Calculated properties

Q: What does HSE06+D3 give for Se₂O in C2, #5 (remark: doubtful: it relaxed to a cell whose proportions differ from the given one's by over 8%)?
A: The volume per atom is 22 Å³ per atom.

Task: estimate the r2SCAN result for Ag₇TeSe₃ in Cm, #8.
Answer: ω_p 2.19 eV, root mean square (RMS) electron velocity on the Fermi surface 2.80 ×10⁵ m/s, ρ_0λ product 31.4 ×10⁻¹⁶ Ω m², minimum plasma energy ħω_p 2.11 eV, maximum plasma energy ħω_p 2.30 eV and best-axis ρλ 29.5 ×10⁻¹⁶ Ω m²